DFT results

Within r2SCAN, SrCa3Rh (Pm-3m, #221) is found to have a total magnetization per formula unit of 0.83 Bohr magnetons.
Ce2ZnSb4 (P-4m2, #115) was studied in r2SCAN, where its magnetic moment per formula unit equals 0.00 μB.
Cr2VO6 (Cm, #8) was studied in r2SCAN+U, where its net magnetic moment equals 5.00 μB/formula unit.
cubic antiperovskite Ca3SnN was studied in r2SCAN+rVV10, where its magnetic moment per formula unit equals 0.44 μB.
Within r2SCAN, TlMo2N4 (I-4, #82) is found to have a total magnetic moment of 0.00 μB per formula unit.
RbNaCoMnSe3 (P-1, #2) was studied in r2SCAN (remark: the magnetic order is undecided), where its total spin moment per formula unit equals 0.52 μB.
Within r2SCAN, Ti3Ru4As (P4/mmm) is found to have a magnetic moment of 0.00 μB/formula unit.
Within PBEsol+SOC, FeSb2O6 (P-31m) (remark: other calculations of this phase find no net moment) is found to have a total magnetic moment of 4.07 μB per formula unit.
Within PBE, Ba2HfVS6 (P-3m1, #164) (remark: another spin order may be lower) is found to have a net moment of 0.68 μB/formula unit.
Within PBEsol, RuCo3GeSi3 (R3, #146) (remark: another spin order may be lower) is found to have a total spin moment of 0.88 μB per formula unit.
Within LDA+SOC, Cr3Ge (Fm-3m, #225) is found to have a net moment of 0.00 μB/formula unit.
Within r2SCAN, LiAgMnS2 (Fdd2, #43) is found to have a total magnetic moment per formula unit of 0.00 μB.
Within PBE+U, KAg7Mn2O6 (C2/m, #12) (remark: another spin order may be lower) is found to have a magnetic moment of 7.87 μB/formula unit.
Within HSE03, RuPBr (P-6m2, #187) (remark: another spin order may be lower) is found to have a magnetic moment of 1.87 μB per formula unit.
CaCu2O2 (I41/amd, #141) was studied in PBE, where its total magnetization per formula unit equals 0.00 Bohr magnetons.
Sn2RuSe6 (R-3) was studied in r2SCAN+rVV10, where its total magnetization per formula unit equals 0.00 Bohr magnetons.